Computed values

r2SCAN+U gives dichromium pentoxide (P2_12_12_1) a bulk modulus B of 46 GPa.